## Im-3m Cs (110) deposited on P6_3mc AlN (11-20)
r2SCAN+rVV10 results
remark: this method failed a lab check: work of separation
interfacial work of separation: 0.402 J/m²

## O'3-sodium nickel oxide
HSE results
high-frequency dielectric constant ε∞: 5.02
refractive index: 2.24
optical birefringence: 0.837
R (below Eg): 0.147
αel: 5.38 Å³ per formula unit

## K5Fr2O2Cl3 [I4/mmm]
r2SCAN+rVV10 results
minimum potassium–oxygen bond distance d_min: 2.57 Å
minimum francium–oxygen bond distance d_min: 2.74 Å
minimum potassium–chlorine bond distance d_min: 3.30 Å

## Th2C2Se [C2/c]
r²SCAN results
density: 9.36 g/cc
formation energy with respect to competing phases: -97 meV/atom
cohesive energy (E_coh): 7.04 eV per atom
density of states at the Fermi level: 0.31 per eV per atom